First-principles data

Crystal & Space group & Case & Method & Remark & Result \\
\hline
tetragonal Cs3KS2 & P-4m2 & - & DFT-PBEsol & - & hole mass (harmonic mean over directions) 1.917 m_e; shear modulus (Hill average) 5.86 GPa; Young's modulus (Hill average) 15.71 GPa; elastic constant C11 24.16 GPa; elastic constant C12 15.10 GPa \\
orthorhombic Sc3RuRh2Si3 & Amm2 & - & DFT-r2SCAN & - & elastic constant (C11) 220 GPa; elastic constant (C12) 118 GPa; elastic constant (C13) 121 GPa; elastic constant (C22) 294 GPa; elastic constant (C23) 100 GPa; elastic constant (C33) 294 GPa \\
rhombohedral KScSeS & R3m & - & r2SCAN with spin–orbit coupling & - & valence spin splitting 0.00 meV; conduction spin splitting 0.00 meV \\
Y2PtGe6 & Cmce & - & DFT-r2SCAN & - & states at the Fermi level per eV per atom of its element (Y 4d) 0.35; states at the Fermi level per eV per atom of its element (Pt 5d) 0.14; states at the Fermi level per eV per atom of its element (Ge 4s) 0.018; states at the Fermi level per eV per atom of its element (Ge 4p) 0.096 \\
tetragonal TmOI & P4/nmm & vacancy on the O sublattice & r2SCAN+rVV10 with HSE06 band edges & further charges may be stable; 4f levels left out & transition level above valence band (+2/+1) 1.40 eV; transition level below conduction band (+2/+1) 2.87 eV; transition level above valence band (+1/0) 2.46 eV; transition level below conduction band (+1/0) 1.81 eV \\
monoclinic Pb2WO5 & C2/m & (20-1) slab, against: InP & HSE06, as a correction to r2SCAN+U & - & surface ionisation energy by HSE06 6.90 eV; surface electron affinity by HSE06 2.91 eV \\
monoclinic HfO2 & - & defect pair of S incorporated on the O sublattice and N incorporated on the O sublattice & DFT-HSE06 & N_O–S_O(+7) has rearranged away from the named sites; N_O–S_O(+7) may not be converged; a level of N_O–S_O may be missing & net spin moment (charge +7) 0 μB \\
LaCu2Si2 & I4/mmm & - & DFT-r2SCAN & - & colour CIELAB (L*) 74; colour CIELAB (a*) -1; colour CIELAB (b*) 0.00; colour CIELAB (C*) 1 \\